First-principles data

monoclinic DyMoO₄Cl [C2/m], Zr(Dy) center by r²SCAN with HSE06 band edges (remark: further charges may be stable) -> unpaired electrons outside 4f shells (charge +1) 0.00, unpaired electrons outside 4f shells (charge 0) 1
rhombohedral KDyS₂ (potassium dysprosium sulfide) [R3̄m], V(Dy) center by r²SCAN+rVV10 with HSE06 band edges (remark: further charges may be stable) -> unpaired electrons outside 4f shells (charge +3) 0.00, unpaired electrons outside 4f shells (charge +1) 0.00, unpaired electrons outside 4f shells (charge -2) 1, unpaired electrons outside 4f shells (charge -3) 0.00
CaV2O6 [C2/m], Nd on Ca's site by r²SCAN with HSE06 band edges (remark: further charges may be stable) -> unpaired electrons outside 4f shells (charge +1) 0.00, unpaired electrons outside 4f shells (charge 0) 1
tetragonal zinc aluminum selenide [I4̄], Sm(Zn) center by r²SCAN with HSE06 band edges -> unpaired electrons outside 4f shells (charge +1) 0.00, unpaired electrons outside 4f shells (charge 0) 1, unpaired electrons outside 4f shells (charge -1) 0.00
cubic trisodium trithioarsenite [P2₁3], Gd(Na) center, Wyckoff position 4a (0.82, 0.82, 0.82) by r²SCAN with HSE06 band edges (remark: further charges may be stable) -> unpaired electrons outside 4f shells (charge +2) 0.00, unpaired electrons outside 4f shells (charge +1) 1, unpaired electrons outside 4f shells (charge 0) 0.00